Crystal; Space group; Method; Result
LiV2F6; P-31c, trigonal; r2SCAN; "theoretical density 3.80 g cm⁻³; energy above the convex hull of competing phases 15 meV per atom; atomization energy per atom 5.02 eV atom⁻¹; N(EF) 0.46 per eV per atom"
CsAu3; I4122; r2SCAN; "energy above the convex hull of competing phases 126 meV per atom; N(EF) 0.22 per eV per atom"